We ran MACE-MPA-0 (machine-learned potential) on LaTiNi2 (space group Amm2) (remark: doubtful: it relaxed to a cell whose proportions differ from the given one's by over 8%; without LO-TO splitting) and found that its highest Γ-point phonon frequency is 190 cm⁻¹.
When LuZrTi2P2 (space group I4mm) (+1.5% biaxial strain in the (001) plane, other dimensions held) is calculated with DFT (PBEsol), the frequency of the lowest Γ-point optical mode (negative values denote imaginary frequencies) is 122.6 cm⁻¹.
We ran PET-OMat-S (machine-learned potential) on Mg4SiGe (space group P4/mmm) and found that its compression modulus is 60 GPa.
When ZrGa2Si (space group P4/mmm) (on the lattice of ZrGa2Al) is calculated with HSE06 hybrid DFT (remark: doubtful), the Fermi velocity averaged over the Fermi surface is 6.631 10⁵ m/s.